Computed values

DFT (r2SCAN) run on Sr2MgMn2P2O2 [I4/mmm, no. 139] finished: calculated energy gap = 1.0 eV
r²SCAN with spin–orbit coupling run on Lu2O3 [Ia-3, no. 206], valence-band holes finished: thermopower S with 1e+18 carriers/cm³ at 900 K = 796 uV/K, thermopower S with 1e+19 carriers/cm³ at 900 K = 598 uV/K, thermopower S with 1e+20 carriers/cm³ at 900 K = 400 uV/K, thermopower S with 1e+21 carriers/cm³ at 900 K = 208 uV/K